| compound | symmetry | system | method | remark | result |
|---|---|---|---|---|---|
| tetragonal Cu<sub>4</sub>Au<sub>3</sub>Al<sub>4</sub> | I4/mmm | - | DFT-r2SCAN | - | nearest-neighbour Cu–Al distance 2.52 Å; nearest-neighbour Au–Al distance 2.67 Å; nearest-neighbour Cu–Au distance 2.72 Å |
| tetragonal HgZnTe<sub>2</sub> | I-42d | p-type carriers | r2SCAN + spin-orbit coupling | The undoped crystal's own electrons and holes change the coefficient by 10 μV/K or more up to 10¹⁸ per cm³ at 600 K and up to 10¹⁹ at 900 K, and the second set's often at heavier doping and lower temperature too. Those values, of which some even have their sign reversed, hang on the gap, and on giving electrons and holes the same relaxation time. r2SCAN usually makes a gap too narrow. HSE06 gives these bands a gap of 0.79 eV | (S²σ/τ)_max at T = 900 K subject to abs(S) ≥ 100 μV/K 27 ×10¹⁰ W/(m K² s) |